Computed values

[HSE06] As2 Na3 Tl1 (space group Ibam): calculated least direct gap = 1.60 eV, calculated band gap with spin-orbit coupling = 1.58 eV, calculated least direct gap with spin-orbit coupling = 1.61 eV
[r2SCAN] Ca1 N4 Zn1 Zr2 (space group Cmcm): hole mass (along c) = 0.67 m_e, hole mass (along a) = 1.4 m_e, hole mass (along b) = 3.4 m_e
[PBEsol] C1 Cr1 Mn2 (space group Cmcm): elastic Debye temperature = 675.3 K
[r2SCAN] Al1 Mn3 Y2 (space group R-3m): states at the Fermi level per eV per atom of its element (Y 4d) = 0.87, states at the Fermi level per eV per atom of its element (Mn 3d) = 0.55, states at the Fermi level per eV per atom of its element (Al 3p) = 0.36
[r2SCAN] Ca1 Mg1 Si1 (space group Pnma), at 600 K: lattice thermal conductivity within one 100 nm grain (a) = 2.4 W/(m K), lattice thermal conductivity within one 100 nm grain (b) = 2.5 W/(m K), lattice thermal conductivity within one 100 nm grain (c) = 2.4 W/(m K)
[r2SCAN] tetragonal Ruddlesden–Popper La4Ni3O10(103) slab: surface energy = 1.38 J/m²
[HSE06] Al1 Cr7 Fe1 Ta3 (space group P3m1): calculated band gap = 0.00 eV
[r²SCAN with HSE06 band edges] Cu1 Nb1 S3 (space group Pnma), F substituting for S (F_S), site 4c at 0.42 0.25 0.67, in the growth that favours it most (remark: further charges may be stable): formation energy with Fermi level at valence band top (charge +1) = 0.40 eV
[r2SCAN] In3 Ir1 (space group Pnma): plasma frequency = 3.53 eV, rms Fermi velocity = 5.12 ×10⁵ m/s, resistivity times mean free path = 22.4 ×10⁻¹⁶ Ω m², lowest plasma frequency = 3.35 eV, highest plasma frequency = 3.67 eV, resistivity times mean free path along best axis = 22.0 ×10⁻¹⁶ Ω m²
[r2SCAN] Ni2 Pd1 Zn8 (space group C2/m) (remark: metallic, and in good metals electrons carry most of the heat): bulk over shear modulus = 2.77, longitudinal sound speed = 4.73 km/s, transverse sound speed = 2.34 km/s, mean sound speed = 2.62 km/s, Debye temperature = 332 K, minimum lattice thermal conductivity = 0.95 W/(m K)
[r2SCAN] Au1 Si2 Y2 (space group P4/mbm): interband ε2 (0.5 eV) = 19, interband ε2 (0.75 eV) = 22, interband ε2 (1 eV) = 21, interband ε2 (1.25 eV) = 24, interband ε2 (1.5 eV) = 18, interband ε2 (2 eV) = 17
[r2SCAN] PtCo4Al5 (space group P4/m): density of states within about 0.2 eV of the Fermi level = 0.338 states/eV per atom, spin polarisation near the Fermi level = 40.65 %, largest spin moment on one atom = 0.645 μB